Calculated properties

compound	space group	theory	unit-cell volume (Z = 1) [Å³]
RuCoIr$_{2}$Si$_{8}$	P2/m	LDA	170.2